Within PBEsol, theta-tantalum nitride is found to have a mean density of states in a window of roughly ±0.4 eV centred on EF of 0.063 states/eV per atom.

V2Cu3Pd3 (space group C222) was studied in HSE06 (remark: not the ground state), where its mean density of states in a window of roughly ±0.4 eV centred on EF equals 0.301 states/eV per atom, its near-EF spin polarization equals 20.26 % and its maximum local spin moment equals 2.433 μB.

Within PBEsol, a neutral Al vacancy in Pt2CuAl (space group Pmmm) (periodic cell with 32 atoms) is found to have a mean density of states in a window of roughly ±0.4 eV centred on EF of 0.322 states/eV per atom.

Within PBEsol, Mn8C3N (space group C2/m) is found to have a mean density of states in a window of roughly ±0.4 eV centred on EF of 1.061 states/eV per atom, a near-EF spin polarization of 28.35 %, a Voigt–Reuss–Hill shear modulus of 114.7 GPa, a VRH Young's modulus of 289.4 GPa, a maximum zone-centre vibrational frequency of the computational cell of 734.0 cm⁻¹ and a maximum local spin moment of 1.606 μB.

Within BLYP, CoPd5 (space group P-62m) (spins 120° spiral) is found to have a mean density of states in a window of roughly ±0.4 eV centred on EF of 1.670 states/eV per atom, a maximum local spin moment of 2.250 μB and a total energy relative to the calculation initialised with parallel magnetic moments of 77.47 meV per Co atom.

A Ta substitutional on Nb in Nb2WMoSe8 (space group P-6m2) (substituted fraction x = 1/6) was studied in rVV10, where its mean density of states in a window of roughly ±0.4 eV centred on EF equals 0.434 states/eV per atom.

Within LDA, MoRu2 (space group P3m1) is found to have a mean density of states in a window of roughly ±0.4 eV centred on EF of 0.930 states/eV per atom.

Within PBEsol, TaCuAl (space group Imma) is found to have a mean density of states in a window of roughly ±0.4 eV centred on EF of 0.594 states/eV per atom.

Within r2SCAN+D3(BJ), Ta2W4PS9Se2 (space group P1) (middle pair) is found to have a mean density of states in a window of roughly ±0.4 eV centred on EF of 0.388 states/eV per atom and a pairwise interaction energy ΔE_int (positive = repulsive) of 0.012 eV.

Within r2SCAN+SOC, CaPdGa (space group P21/c) is found to have a mean density of states in a window of roughly ±0.4 eV centred on EF of 0.383 states/eV per atom.

Within r2SCAN+SOC, a neutral Pd vacancy (site 3 of 3) in Ca2Pd4AlGe3 (space group P-4m2) (30-atom cell) is found to have a mean density of states in a window of roughly ±0.4 eV centred on EF of 0.483 states/eV per atom.

Within HSE12s, a Ge substitutional on C (site 5 of 8) in TaSiC2 (space group Cm) (substituted fraction x = 1/24) is found to have a mean density of states in a window of roughly ±0.4 eV centred on EF of 0.281 states/eV per atom.

Within AM05, a Cd substitutional on In in ScPt6In (space group P4/mmm) (substituted fraction x = 1/4) is found to have a mean density of states in a window of roughly ±0.4 eV centred on EF of 0.652 states/eV per atom.

Within HSE06, SrAg2Al3 (space group P6/mmm) is found to have a mean density of states in a window of roughly ±0.4 eV centred on EF of 0.242 states/eV per atom.

InAlAs2 (space group Amm2) was studied in PBEsol, where its mean density of states in a window of roughly ±0.4 eV centred on EF equals 0.331 states/eV per atom.

Within optPBE-vdW, La3PdGe3 (space group Imm2) is found to have a mean density of states in a window of roughly ±0.4 eV centred on EF of 0.771 states/eV per atom.

In4AuSb4As (space group Imm2) was studied in r2SCAN, where its mean density of states in a window of roughly ±0.4 eV centred on EF equals 0.401 states/eV per atom, its maximum zone-centre vibrational frequency of the computational cell equals 195.6 cm⁻¹ and its alloy formation enthalpy from the Imm2 parent compounds In4AuSb5 and In4AuAs5 equals 18.85 meV/atom.

Within r2SCAN, Ag8CuSn3 (space group P3m1) (under 2 GPa pressure) (remark: doubtful) is found to have a mean density of states in a window of roughly ±0.4 eV centred on EF of 0.336 states/eV per atom.

Within HLE17, Ca3Mg3In8 (space group C2/m) is found to have a mean density of states in a window of roughly ±0.4 eV centred on EF of 0.373 states/eV per atom.

Ca2Zn4InGa3 (space group C222) was studied in rMS-RPBEl, where its mean density of states in a window of roughly ±0.4 eV centred on EF equals 0.321 states/eV per atom.

GaYB6N8 (space group Pmm2) (at 1 GPa) was studied in r2SCAN+rVV10, where its mean density of states in a window of roughly ±0.4 eV centred on EF equals 0.103 states/eV per atom.

A neutral Pb vacancy in PbSnS2 (space group P3m1) (periodic cell with 36 atoms) was studied in HSE06, where its mean density of states in a window of roughly ±0.4 eV centred on EF equals 0.249 states/eV per atom.

MnPd5Si (space group P4/mmm) was studied in PBEsol, where its mean density of states in a window of roughly ±0.4 eV centred on EF equals 0.442 states/eV per atom, its near-EF spin polarization equals 20.62 % and its maximum local spin moment equals 3.874 μB.

TaNbFe (space group Fmmm) was studied in LDA (remark: doubtful: the average over energy may be far from the value at the Fermi level itself, and can even change the other way), where its mean density of states in a window of roughly ±0.4 eV centred on EF equals 1.170 states/eV per atom.